First-principles data

PBE+U run on trigonal Rb2Sc2Cr2O7 [P-3m1, no. 164] finished: volume of the unit cell (13 atoms) = 276.0 Å³, volume per atom = 21.23 Å³